Calculated properties

| crystal | space group | theory | remark | result |
|---|---|---|---|---|
| Rb3Ag3P2 | R-3m, #166 | r2SCAN meta-GGA | - | magnetic moment 0.00 μB per formula unit |
| Cs2NaFe3F12 | C2/m, #12 | r2SCAN meta-GGA | another spin order may be lower | net magnetic moment per formula unit 5.00 μB |
| BaMnO2 | Pna2_1, #33 | r²SCAN+U | - | net magnetic moment 0.00 μB/formula unit |
| Ti3Co4Be7Si | Fm-3m, #225 | r2SCAN meta-GGA | - | net moment per formula unit 0.00 μB |
| YHf4OsAu4 | P4/m, #83 | GGA-PBE | - | magnetic moment 0.00 μB/formula unit |
| Ti3Co2Ru2Al | C2/m, #12 | GGA-PBEsol | another spin order may be lower | magnetic moment per formula unit 0.81 μB |
| CsAu5Se3 | P-3m1, #164 | GGA-PBE | - | total magnetic moment 0.00 μB per formula unit |
| UGeTe | I4/mmm, #139 | r2SCAN meta-GGA | other calculations of this phase find no net moment | total magnetic moment 2.13 μB per formula unit |
| RbAuTe | P6_3/mmc, #194 | r²SCAN+rVV10 | - | net moment per formula unit 0.00 μB |
| Ti3BeB5 | P-62m, #189 | r2SCAN meta-GGA | - | total magnetic moment 0.00 μB/formula unit |
| AuGeN | R3m, #160 | r2SCAN meta-GGA | - | net moment per formula unit 0.00 μB |
| Hf3Co2V2Si5 | Pmm2, #25 | r2SCAN meta-GGA | another spin order may be lower | net magnetic moment 4.7 μB/formula unit |